First-principles data

monoclinic TlTbP2Se6 (P2_1, #4)
functional: r²SCAN+rVV10
G: 15.6 GPa
Young's modulus: 39.8 GPa
lateral contraction ratio ν: 0.28
density ρ: 5.76 g/cm3
bulk modulus of elasticity: 28.9 GPa
universal elastic anisotropy index: 0.51

orthorhombic Rb4Nb19O49 (Immm, #71)
functional: r²SCAN
remark: the magnetic order is undecided
total magnetic moment per atom: 0.01 μB/atom

orthorhombic Hf2TiNi4Ge4 (Immm, #71), uniaxial strain ε = +1.6% along [010]
functional: HSE06
volume: 14.5 Å³/atom

orthorhombic K2Se3 (001) (Cmc2_1, #36)
functional: r²SCAN
surface energy σ: 0.19 J m⁻²